Formula, Space group, Functional, Volume of the unit cell (Z = 2) [Å³]
orthorhombic Cd-Al compound Cd2Al, Immm, OFR2, 119.8